Calculated properties

## Tb2CuB8O16 (P21/c)
r²SCAN results
effective mass of holes in the b direction: 4.7 m_0
m$_{h}$* (∥ c): 12 m_0

## C$_{10}$H$_{11}$N$_{3}$O (Cc, monoclinic)
r2SCAN+rVV10 results
effective hole mass 14° away from the [101] direction: 1.6 m_0
effective hole mass 15° away from the [10$\bar{1}$] direction: 8.8 m_0
effective mass of holes in the b direction: 20 m_0

## YSmS$_{2}$I$_{2}$ (Pmm2, orthorhombic)
r2SCAN+rVV10 results
m$_{h}$* (∥ c): 0.74 m_0
hole effective mass along [100]: 1.2 m_0
effective mass of holes in the b direction: 1.8 m_0

## Cu$_{2}$Ca$_{3}$O$_{4}$Br$_{2}$ (I4/mmm, tetragonal)
r2SCAN+rVV10 results
m$_{h}$ (∥ ab): 0.34 m_0

## FrCuInF6 (Imma)
r²SCAN results
m$_{h}$* (∥ c): 12 m_0
effective mass of holes in the b direction: 15 m_0
hole effective mass along [100]: 44 m_0

## C4H5O4NS (P-1)
r2SCAN+rVV10 results
effective hole mass 4° away from the [10$\bar{1}$] direction: 3.6 m_0
effective hole mass 2° away from the [1$\bar{1}$1] direction: 7.8 m_0
effective hole mass 12° away from the [110] direction: 13 m_0

## Ce$_{2}$NCl$_{2}$F (Ibam, orthorhombic)
r2SCAN+U results
m$_{h}$* (∥ c): 47 m_0

## BiNaB$_{2}$O$_{5}$ (C2, monoclinic)
r²SCAN results
valence-band hole effective mass at an angle of 14° to c: 3.1 m_0
effective mass of holes in the b direction: 5.6 m_0
hole effective mass m$_{h}$* at 14° from the (100) normal: 6.0 m_0

## YGdO$_{3}$ (Pnma, orthorhombic)
r²SCAN results
hole effective mass along [100]: 1.8 m_0
m$_{h}$* (∥ c): 2.1 m_0
effective mass of holes in the b direction: 2.8 m_0

## C$_{15}$H$_{11}$Cl$_{2}$NOS (P$\bar{1}$, triclinic)
r2SCAN+rVV10 results
effective hole mass 9° away from the [10$\bar{1}$] direction: 4.3 m_0
effective hole mass 24° away from the [1$\bar{1}$1] direction: 13 m_0

## MnLi$_{3}$Na$_{3}$Cl$_{8}$ (R$\bar{3}$m, rhombohedral)
r2SCAN+U results
m$_{h}$ (∥ ab): 2.5 m_0
m$_{h}$* (∥ c): 4.3 m_0

## Hg2InF8 (C2/m)
r2SCAN+rVV10 results
hole band mass in a direction inclined at 20° to [100]: 0.61 m_0
effective mass of holes at 20° to the ab-plane normal: 4.3 m_0
effective mass of holes in the b direction: 7.0 m_0

## Mo$_{2}$K$_{3}$O$_{6}$F$_{3}$ (P6$_{3}$/mmc, hexagonal)
r²SCAN results
m$_{h}$ (∥ ab): 2.9 m_0
m$_{h}$* (∥ c): 11 m_0

## Mn$_{2}$BaSi$_{2}$O$_{7}$ (C2/c, monoclinic)
r2SCAN+U results
effective hole mass 2° away from the [10$\bar{1}$] direction: 16 m_0
effective mass of holes in the b direction: 32 m_0

## InCs$_{6}$As$_{3}$ (P2$_{1}$/m, monoclinic)
r2SCAN+rVV10 results
m$_{h}$* (∥ c): 1.9 m_0
effective mass of holes in the b direction: 5.4 m_0
effective hole mass m$_{h}$ along the reciprocal axis a*: 7.8 m_0

## CuPd3O8 (C2/m)
r2SCAN+rVV10 results
effective mass of holes in the b direction: 1.4 m_0
effective mass of holes at 21° to the ab-plane normal: 1.6 m_0
hole effective mass along [10$\bar{1}$]: 7.2 m_0

## RhSr$_{2}$SbO$_{6}$ (P2$_{1}$/c, monoclinic)
r²SCAN results
effective mass of holes in the b direction: 1.9 m_0
hole band mass in a direction inclined at 10° to [100]: 2.0 m_0
effective mass of holes at 10° to the ab-plane normal: 2.3 m_0

## SrNpBr6 (C2/m)
r2SCAN+rVV10 results
valence-band hole effective mass at an angle of 5° to c: 6.2 m_0
effective mass of holes in the b direction: 6.7 m_0
hole effective mass m$_{h}$* at 5° from the (100) normal: 11 m_0

## DyYO$_{2}$CN$_{2}$ (P3m1, trigonal)
r²SCAN results
m$_{h}$ (∥ ab): 2.9 m_0
m$_{h}$* (∥ c): 3.4 m_0

## InLaCs$_{2}$Br$_{6}$ (P2$_{1}$/c, monoclinic)
r2SCAN+rVV10 results
effective mass of holes at 6° to the ab-plane normal: 0.87 m_0
hole band mass in a direction inclined at 6° to [100]: 1.1 m_0
effective mass of holes in the b direction: 1.3 m_0

## RhKRb$_{2}$Cl$_{6}$ (P$\bar{3}$m1, trigonal)
r2SCAN+rVV10 results
m$_{h}$ (∥ ab): 5.8 m_0
m$_{h}$* (∥ c): 45 m_0

## Ca$_{2}$H$_{2}$Te (I4/mmm, tetragonal)
r²SCAN results
m$_{h}$ (∥ ab): 0.36 m_0

## Cd$_{3}$(C$_{4}$O$_{4}$)$_{2}$(OH)$_{2}$ (C2/m, monoclinic)
r2SCAN+rVV10 results
effective mass of holes in the b direction: 0.93 m_0
hole effective mass along [101]: 2.0 m_0

## Y$_{3}$Si$_{2}$O$_{8}$Cl (Pnma, orthorhombic)
r²SCAN results
hole effective mass along [100]: 1.6 m_0
m$_{h}$* (∥ c): 3.1 m_0
effective mass of holes in the b direction: 32 m_0

## Mo9O25 (Pc)
r2SCAN+U results
hole effective mass along [100]: 0.71 m_0
effective mass of holes in the b direction: 1.1 m_0

## RuRb$_{2}$Cl$_{2}$F$_{4}$ (C2/m, monoclinic)
r2SCAN+rVV10 results
effective mass of holes at 19° to the ab-plane normal: 5.4 m_0
effective mass of holes in the b direction: 11 m_0
hole band mass in a direction inclined at 19° to [100]: 30 m_0

## KBaYSi2O7 (P21/c)
r²SCAN results
effective mass of holes in the b direction: 2.1 m_0
hole band mass in a direction inclined at 6° to [100]: 2.4 m_0
effective mass of holes at 6° to the ab-plane normal: 6.4 m_0

## In$_{2}$TeSe$_{2}$ (I4$_{1}$md, tetragonal)
r2SCAN+rVV10 results
m$_{h}$ (∥ ab): 2.0 m_0
m$_{h}$* (∥ c): 2.1 m_0

## HfAt2O7 (Cmcm)
r²SCAN results
effective mass of holes in the b direction: 0.35 m_0
hole effective mass along [100]: 1.8 m_0
m$_{h}$* (∥ c): 8.6 m_0

## Ru$_{2}$LaNaO$_{8}$ (P1, triclinic)
r²SCAN results
effective hole mass 8° away from the [111] direction: 11 m_0
effective hole mass 19° away from the [10$\bar{1}$] direction: 14 m_0
effective hole mass 15° away from the [1$\bar{1}$1] direction: 27 m_0

## MnPbCaBr$_{6}$ (P$\bar{3}$1c, trigonal)
r2SCAN+U+rVV10 results
m$_{h}$ (∥ ab): 2.3 m_0
m$_{h}$* (∥ c): 7.1 m_0

## high-pressure V$_{2}$O$_{9}$P$_{2}$
r2SCAN+U results
hole effective mass along [100]: 11 m_0
effective mass of holes in the b direction: 46 m_0